Al5AgIrY (No. 12), [010] axis strained uniaxially by -1% | r2SCAN | volume 18.1 Å³/atom